| Formula | Symmetry | Case | Method | Remark | Result |
|---|---|---|---|---|---|
| PrNi2Bi2 | P4/nmm | - | r²SCAN | - | formation enthalpy -0.37 eV atom⁻¹ |
| Rb3 Se1 Te3 V1 | R3m | - | r2SCAN+rVV10 | - | calculated lowest direct bandgap 0.92 eV; calculated band-gap energy (incl. SOC) 0.82 eV |
| N2 Sc1 Ti2 | Immm | - | r²SCAN | - | G-modulus 133 GPa; modulus of elasticity 321 GPa |
| SrAsH | R3m | - | r2SCAN+rVV10 | - | hole effective mass m_h* harmonically averaged over directions 0.284 m0; median energy of optical excitations 4.525 eV |
| In3 Rh1 | P42/mnm | - | r²SCAN | without LO-TO splitting | highest optical phonon frequency at Γ 233 1/cm |
| ordered W0.5Mo0.5Se2 | P-6m2 | carriers: holes | PBEsol, with HSE06's band energies | - | mobility of holes along the most favourable axis, computed using full matrix elements 1100 cm² V⁻¹ s⁻¹; μ_h (basal plane) 1100 cm² V⁻¹ s⁻¹; hole mobility parallel to the c axis of a uniaxial crystal 110 cm² V⁻¹ s⁻¹; hole mobility weighted by the density-of-states effective mass to the power 3/2 550 cm² V⁻¹ s⁻¹; τ_m (holes) 240 fs; magnitude of the Seebeck coefficient at a hole concentration of 10¹⁸ cm⁻³ in that model 420 μV/K |
| As2 O9 Zr2 | C2/m | - | r²SCAN | - | formation enthalpy -2.46 eV atom⁻¹ |
| Na3TlO2 | Pnma | electrons | r2SCAN + SOC | - | peak thermoelectric power factor per relaxation time at 300 K 7.9 ×10¹⁰ W/(m K² s); peak thermoelectric power factor per relaxation time at 600 K 17 ×10¹⁰ W/(m K² s); peak thermoelectric power factor per relaxation time at 900 K 25 ×10¹⁰ W/(m K² s) |
| Al6 In1 Sb7 | R3m | Hg incorporated on the In sublattice (Hg_In), sublattice concentration 1/4 | GGA-PBEsol | doubtful: the moment doesn't fit the electron count, so bands are partly filled on this k-mesh | total spin moment m_s of the cell 0.555 μB; maximum local spin moment 0.065 μB |
| Sc4Ir7Ge6 | Im-3m | - | r²SCAN | - | EFG tensor eigenvalue V_zz for Sc 7.57 ×10²¹ V/m²; Sc-site field-gradient asymmetry parameter 0.00; magnitude of C_Q(Sc) 40.3 MHz; maximum scandium nuclear quadrupole resonance (NQR) frequency 8.63 MHz; EFG tensor eigenvalue V_zz for Ge -1.55 ×10²¹ V/m²; Ge-site field-gradient asymmetry parameter 0.00 |
| C8H14O2N2 | P-1 | - | r2SCAN+rVV10 | - | EFG tensor eigenvalue V_zz for O -13.1 ×10²¹ V/m²; O-site field-gradient asymmetry parameter 0.57; magnitude of C_Q(O) 8.13 MHz; maximum oxygen nuclear quadrupole resonance (NQR) frequency 2.31 MHz; EFG tensor eigenvalue V_zz for N -6.79 ×10²¹ V/m²; N-site field-gradient asymmetry parameter 0.40 |
| Ge3 Nb2 Si3 W1 | C2 | - | HSE | - | formation enthalpy -0.35 eV atom⁻¹ |